DFT results

PtHg8 [I4/mmm]; PBEsol; volume of the conventional unit cell 378.1 Å³; number of atoms in the cell 18
ErTi31C31H [C2/m]; r2SCAN; volume of the conventional unit cell (Z = 2) 1318 Å³; volume per atom 10.30 Å³
CuYBaO₃ [#15]; r2SCAN; volume of the conventional unit cell (48 atoms) 851.0 Å³; volume per atom 17.73 Å³
PbCl₄ [#15]; PBE; volume of the conventional unit cell (20 atoms) 875.2 Å³; volume per atom 43.76 Å³
AlMgIrTi [#216]; PBEsol; volume of the conventional unit cell (16 atoms) 237.5 Å³
Hg₃BeTe₂S₂ [#38]; LDA; volume of the conventional unit cell 411.7 Å³; number of atoms in the cell 16
SnGe3 [R3m]; r2SCAN; volume of the conventional unit cell (hexagonal axes, 24 atoms) 619.8 Å³; volume per atom 25.83 Å³
Al₄Si [#166]; r2SCAN; volume of the conventional unit cell (hexagonal axes, 15 atoms) 231.3 Å³